First-principles data

Task: estimate the r²SCAN+rVV10 result for KNaAuBi in P21/m.
Answer: electron density of states mass 0.51 m_e, effective density of conduction states at 300 K 9.1e+18 per cm³, distance to the next conduction band 0.65 eV, hole mass 0.63 m_e, hole density of states mass 2.2 m_e and effective density of valence states at 300 K 8.2e+19 per cm³

Q: What does r²SCAN+rVV10 give for K4Ce3S8 in R-3m?
A: The electron density of states mass is 37 m_e, the effective density of conduction states at 300 K is 5.7e+21 per cm³, the distance to the next conduction band is 0.00 eV, the hole mass is 3.0 m_e, the hole density of states mass is 7.5 m_e and the effective density of valence states at 300 K is 5.1e+20 per cm³.

Q: What does r²SCAN give for KAsOF4 in P21/c?
A: The electron density of states mass is 0.84 m_e, the effective density of conduction states at 300 K is 1.9e+19 per cm³, the distance to the next conduction band is 0.37 eV, the hole mass is 15 m_e, the hole density of states mass is 13 m_e and the effective density of valence states at 300 K is 1.2e+21 per cm³.

Q: What does r²SCAN+rVV10 give for Sr2ZnBiSb in Cmc21?
A: The electron density of states mass is 0.28 m_e, the effective density of conduction states at 300 K is 3.8e+18 per cm³, the distance to the next conduction band is 0.54 eV, the hole mass is 0.33 m_e, the hole density of states mass is 0.42 m_e and the effective density of valence states at 300 K is 6.8e+18 per cm³.

Task: estimate the r²SCAN result for K2AlF5·H2O in Cmcm.
Answer: electron density of states mass 0.55 m_e, effective density of conduction states at 300 K 1e+19 per cm³, distance to the next conduction band 2.43 eV, hole mass 21 m_e, hole density of states mass 12 m_e and effective density of valence states at 300 K 1e+21 per cm³

Task: estimate the r²SCAN+rVV10 result for PrLuSe3 in Cmcm.
Answer: electron density of states mass 0.58 m_e, effective density of conduction states at 300 K 1.1e+19 per cm³, distance to the next conduction band 0.75 eV, hole mass 0.60 m_e, hole density of states mass 0.69 m_e and effective density of valence states at 300 K 1.4e+19 per cm³

Q: What does r²SCAN give for SbP4O12 in P-1?
A: The electron density of states mass is 2.4 m_e, the effective density of conduction states at 300 K is 9.3e+19 per cm³, the distance to the next conduction band is 1.89 eV, the hole mass is 13 m_e, the hole density of states mass is 13 m_e and the effective density of valence states at 300 K is 1.1e+21 per cm³.

Q: What does r²SCAN+rVV10 give for C2O2Cl4 in P21/c?
A: The electron density of states mass is 12 m_e, the effective density of conduction states at 300 K is 9.8e+20 per cm³, the distance to the next conduction band is 0.00 eV, the hole mass is 6.3 m_e, the hole density of states mass is 6.8 m_e and the effective density of valence states at 300 K is 4.4e+20 per cm³.

Q: What does r²SCAN+rVV10 give for C16H14O4S in P-1?
A: The electron density of states mass is 12 m_e, the effective density of conduction states at 300 K is 1e+21 per cm³, the distance to the next conduction band is 0.00 eV, the hole mass is 7.6 m_e, the hole density of states mass is 10 m_e and the effective density of valence states at 300 K is 7.9e+20 per cm³.

Q: What does r²SCAN+rVV10 give for Rb4Na2BiP in P-6m2?
A: The electron density of states mass is 0.13 m_e, the effective density of conduction states at 300 K is 1.1e+18 per cm³, the distance to the next conduction band is 1.89 eV, the hole mass is 2.6 m_e, the hole density of states mass is 4.1 m_e and the effective density of valence states at 300 K is 2.1e+20 per cm³.

Q: What does r²SCAN give for aluminum vanadate in P-1?
A: The electron density of states mass is 21 m_e, the effective density of conduction states at 300 K is 2.4e+21 per cm³, the distance to the next conduction band is 0.00 eV, the hole mass is 6.2 m_e, the hole density of states mass is 7.0 m_e and the effective density of valence states at 300 K is 4.6e+20 per cm³.

Q: What does r²SCAN give for CsCaRhF6 in Imma?
A: The electron density of states mass is 4.4 m_e, the effective density of conduction states at 300 K is 2.3e+20 per cm³, the distance to the next conduction band is 1.05 eV, the hole mass is 4.7 m_e, the hole density of states mass is 7.7 m_e and the effective density of valence states at 300 K is 5.4e+20 per cm³.

Q: What does r²SCAN+rVV10 give for C12H12CoN10O2 in P21/c?
A: The electron density of states mass is 18 m_e, the effective density of conduction states at 300 K is 1.9e+21 per cm³, the distance to the next conduction band of its spin is 0.34 eV, the hole density of states mass is 14 m_e, the effective density of valence states at 300 K is 1.3e+21 per cm³ and the distance to the next valence band of its spin is 0.08 eV.

Q: What does r²SCAN+rVV10 give for C18H10BrFNNiS10 in P1?
A: The electron density of states mass is 11 m_e, the effective density of conduction states at 300 K is 9.8e+20 per cm³, the distance to the next conduction band of its spin is 0.65 eV, the hole mass is 19 m_e, the hole density of states mass is 10 m_e and the effective density of valence states at 300 K is 8e+20 per cm³.

Task: estimate the r²SCAN result for Cs2LiH3 in Cmcm.
Answer: electron density of states mass 1.9 m_e, effective density of conduction states at 300 K 6.5e+19 per cm³, distance to the next conduction band 0.00 eV, hole mass 3.5 m_e, hole density of states mass 6.1 m_e and effective density of valence states at 300 K 3.8e+20 per cm³

Q: What does r²SCAN give for In2HfTeO8 in Cmmm?
A: The electron density of states mass is 0.35 m_e, the effective density of conduction states at 300 K is 5.2e+18 per cm³, the distance to the next conduction band is 2.66 eV, the hole mass is 1.2 m_e, the hole density of states mass is 3.4 m_e and the effective density of valence states at 300 K is 1.5e+20 per cm³.

Q: What does r²SCAN+rVV10 give for C3H5N13O2 in C2/c?
A: The electron density of states mass is 6.9 m_e, the effective density of conduction states at 300 K is 4.5e+20 per cm³, the distance to the next conduction band is 0.00 eV, the hole mass is 2.4 m_e, the hole density of states mass is 2.7 m_e and the effective density of valence states at 300 K is 1.1e+20 per cm³.

Q: What does r²SCAN give for Li3CeSc2Se6 in C2/m?
A: The electron density of states mass is 0.88 m_e, the effective density of conduction states at 300 K is 2.1e+19 per cm³, the distance to the next conduction band of its spin is 0.23 eV, the distance to the conduction bottom of the other spin is 0.05 eV, the hole density of states mass is 23 m_e and the effective density of valence states at 300 K is 2.8e+21 per cm³.

Task: estimate the r²SCAN+U result for CuCo2F6 in P42/mnm.
Answer: electron density of states mass 6.4 m_e, effective density of conduction states at 300 K 4e+20 per cm³, distance to the next conduction band of its spin 2.46 eV, hole mass 23 m_e, hole density of states mass 21 m_e and effective density of valence states at 300 K 2.4e+21 per cm³

Task: estimate the r²SCAN+U result for TiV2O4 in Fd-3m.
Answer: electron density of states mass 8.9 m_e, effective density of conduction states at 300 K 6.7e+20 per cm³, distance to the next conduction band of its spin 0.00 eV, hole mass 11 m_e, hole density of states mass 9.7 m_e and effective density of valence states at 300 K 7.5e+20 per cm³

Q: What does r²SCAN give for Sr4Zr4O11 in Pm?
A: The electron density of states mass is 1.2 m_e, the effective density of conduction states at 300 K is 3.3e+19 per cm³, the distance to the next conduction band is 0.05 eV, the hole mass is 0.38 m_e, the hole density of states mass is 0.35 m_e and the effective density of valence states at 300 K is 5.1e+18 per cm³.

Task: estimate the r²SCAN result for Rb4BaPu3O12 in Im-3m.
Answer: electron density of states mass 11 m_e, effective density of conduction states at 300 K 8.7e+20 per cm³, distance to the next conduction band of its spin 0.00 eV, distance to the conduction bottom of the other spin 1.12 eV, hole mass 1.4 m_e and hole density of states mass 1.3 m_e

Q: What does r²SCAN give for NaLiHfF6 in P-31c?
A: The electron density of states mass is 3.9 m_e, the effective density of conduction states at 300 K is 1.9e+20 per cm³, the distance to the next conduction band is 0.01 eV, the hole mass is 12 m_e, the hole density of states mass is 22 m_e and the effective density of valence states at 300 K is 2.7e+21 per cm³.

Task: estimate the r²SCAN+rVV10 result for C24H32N6NiO12 in P-1.
Answer: electron density of states mass 8.4 m_e, effective density of conduction states at 300 K 6.1e+20 per cm³, distance to the next conduction band of its spin 0.17 eV, distance to the conduction bottom of the other spin 0.00 eV, hole mass 7.0 m_e and hole density of states mass 4.6 m_e